Calculated properties

| compound | symmetry | theory | result |
|---|---|---|---|
| Sr$_3$Zn$_2$Sb$_4$ | C2/m | r2SCAN+rVV10 | E above hull 10 meV atom⁻¹; cohesive energy per atom 3.13 eV per atom; DOS at E$_F$ 0.10 per eV per atom; bare Sommerfeld coefficient 2.16 mJ/(mol K²); crystal density 5.49 g/cm3; SOC-corrected formation energy -0.863 eV per atom |
| Ag3Al5 | Cm | r²SCAN | E above hull 11 meV atom⁻¹; cohesive energy per atom 3.34 eV per atom; DOS at E$_F$ 0.22 per eV per atom; bare Sommerfeld coefficient 4.16 mJ/(mol K²); crystal density 5.83 g/cm3 |
| Sr$_3$Mn$_2$FeO$_9$ | P-3m1 | r2SCAN+U | E above hull 29 meV atom⁻¹; DOS at E$_F$ 0.22 per eV per atom; bare Sommerfeld coefficient 7.8 mJ/(mol K²); crystal density 5.54 g/cm3 |
| Sr$_{10}$Ca | C2/m | r²SCAN | E above hull 9 meV atom⁻¹; cohesive energy per atom 1.82 eV per atom; DOS at E$_F$ 0.69 per eV per atom; bare Sommerfeld coefficient 17.7 mJ/(mol K²); crystal density 2.48 g/cm3 |
| TiVIr$_2$ | P4/mmm | r²SCAN | E above hull 51 meV atom⁻¹; cohesive energy per atom 6.64 eV per atom; DOS at E$_F$ 0.70 per eV per atom; bare Sommerfeld coefficient 6.64 mJ/(mol K²); crystal density 13.95 g/cm3; SOC-corrected formation energy -0.739 eV per atom |
| CsTl$_2$MnI$_8$ | P2/m | r2SCAN+U+rVV10 | E above hull 80 meV atom⁻¹; DOS at E$_F$ 0.34 per eV per atom; bare Sommerfeld coefficient 9.7 mJ/(mol K²); crystal density 5.89 g/cm3; SOC-corrected formation energy -0.673 eV per atom |
| CuAg5 | C2/m | r²SCAN | E above hull 56 meV atom⁻¹; cohesive energy per atom 2.98 eV per atom; DOS at E$_F$ 0.27 per eV per atom; bare Sommerfeld coefficient 3.78 mJ/(mol K²); crystal density 10.19 g/cm3 |
| PbY2O2 | I4/mmm | r²SCAN | E above hull 0.0 meV atom⁻¹; cohesive energy per atom 6.15 eV per atom; DOS at E$_F$ 0.24 per eV per atom; bare Sommerfeld coefficient 2.80 mJ/(mol K²); crystal density 6.71 g/cm3; SOC-corrected formation energy -2.820 eV per atom |
| CuAg$_8$ | C2/m | r²SCAN | E above hull 41 meV atom⁻¹; cohesive energy per atom 2.94 eV per atom; DOS at E$_F$ 0.26 per eV per atom; bare Sommerfeld coefficient 5.49 mJ/(mol K²); crystal density 10.25 g/cm3 |
| LiSnRuO$_4$ | Imma | r²SCAN | E above hull 71 meV atom⁻¹; cohesive energy per atom 4.81 eV per atom; DOS at E$_F$ 0.27 per eV per atom; bare Sommerfeld coefficient 4.48 mJ/(mol K²); crystal density 6.06 g/cm3; SOC-corrected formation energy -1.594 eV per atom |
| LaMnAs$_2$ | I4/mmm | r²SCAN | E above hull 86 meV atom⁻¹; cohesive energy per atom 4.28 eV per atom; DOS at E$_F$ 0.68 per eV per atom; bare Sommerfeld coefficient 6.44 mJ/(mol K²); crystal density 6.40 g/cm3 |
| Ni5CuGe2 | Pbam | r²SCAN | E above hull 19 meV atom⁻¹; cohesive energy per atom 4.57 eV per atom; DOS at E$_F$ 0.42 per eV per atom; bare Sommerfeld coefficient 7.92 mJ/(mol K²); crystal density 9.31 g/cm3 |